DFT results

Q: What does PET-OMat-S (machine-learned potential) give for Rh3Ni (P-6m2) (remark: not the ground state)?
A: The conventional cell volume is 53.74 Å³ and the number of atoms in the cell is 4.

Task: estimate the GFN1-xTB (tight binding) result for Al2GaAs3 (Imm2).
Answer: conventional cell volume 269.0 Å³, number of formula units Z 2 and volume per atom 22.42 Å³